Calculated properties

Formula; Symmetry; Method; E_hull [meV per atom]; Atomisation energy per atom [eV/atom]; Electronic density of states at the Fermi level N(EF) [per eV per atom]; Sommerfeld constant without mass enhancement [mJ/(mol K²)]; Density [g cm⁻³]
LaSc3Ag4; P4/mmm; r2SCAN; 51; 3.65; 0.71; 13.44; 6.69
BaIn₃Ga intermetallic; I4mm; r2SCAN; 8; 2.92; 0.19; 2.25; 6.52